La4Se3S [Pm-3m, No. 221]; DFT (PBE); cell volume V: 221.9 Å³; number of formula units Z: 1
Rb2Sb2OSe3 [P1, No. 1]; MACE-MPA-0 (machine-learned potential); unit cell volume: 288.8 Å³; number of atoms in the cell: 8
SrIr2Ge2 [I4/mmm]; r2SCAN meta-GGA; volume of the conventional unit cell (Z = 2): 190.3 Å³; volume per atom: 19.03 Å³
Mg3Ag2 [I4/mmm, No. 139]; r²SCAN+rVV10; volume of the conventional unit cell (Z = 2): 186.1 Å³; volume per atom: 18.61 Å³
K2SeI4 [I4/mmm]; r²SCAN-L; cell volume V: 602.0 Å³; number of formula units Z: 2; volume per atom: 43.00 Å³
Al4Te4BrClI2 [P1, No. 1]; r²SCAN+D3(BJ); unit cell volume (12 atoms): 424.5 Å³
NbIrGa5 [P4/mmm]; DFT (PBEsol); cell volume (Z = 1): 113.9 Å³
Mg2Cd2Se3Te [Pm, No. 6]; r2SCAN meta-GGA; unit cell volume (8 atoms): 233.1 Å³
Ti4VCrC4 [C2/m, No. 12]; DFT-LDA; cell volume V (20 atoms): 212.5 Å³
TaNbO5 [Pmc21, No. 26]; PET-MAD-S 1.6 (machine-learned potential); conventional cell volume (Z = 2): 250.5 Å³; volume per atom: 17.90 Å³
AlOF [Pmn21, No. 31]; r2SCAN meta-GGA; unit cell volume (6 atoms): 56.10 Å³; volume per atom: 9.350 Å³
Au3Pd [Pmm2, No. 25]; MS-PBEl; unit cell volume: 65.80 Å³; number of formula units Z: 1
ZrSiO4 [P4/mmm, No. 123]; rigid-ion Morse (force field); unit cell volume (6 atoms): 58.71 Å³; volume per atom: 9.785 Å³
Z-phase NbCrN; AM05; conventional cell volume (6 atoms): 65.93 Å³
InYCu4 [F-43m]; DFT (PBEsol); volume of the unit cell: 362.2 Å³; number of atoms in the cell: 24
ScHfIr6B2 [P4/mmm]; r2SCAN meta-GGA; unit cell volume: 140.7 Å³; number of formula units Z: 1
Zn2GeTe3 [P3m1, No. 156]; DFT-LDA; volume of the unit cell (6 atoms): 176.2 Å³
Mg2Pd3In [R-3m, No. 166]; MS-B86bl; unit cell volume (hexagonal axes): 326.3 Å³; number of atoms in the cell: 18
Ba2La2InGa3Al4 [I4mm, No. 107]; PET-OMat-S (machine-learned potential); unit cell volume: 660.9 Å³; number of formula units Z: 2; volume per atom: 27.54 Å³
Ti8Co15Si8 [F-43m, No. 216]; r2SCAN meta-GGA; volume of the conventional unit cell (124 atoms): 1467 Å³
PrPd2O4 [I41/a, No. 88]; DFT (PBE); unit cell volume (Z = 4): 366.0 Å³
ScGaO3 [P63/mmc, No. 194]; r2SCAN meta-GGA; cell volume (Z = 2): 109.9 Å³
TiAg8 [I4/mmm, No. 139]; EAM (force field); unit cell volume (Z = 2): 309.9 Å³
HgZn2S2Se [P3m1, No. 156]; r2SCAN meta-GGA; unit cell volume (Z = 1): 135.4 Å³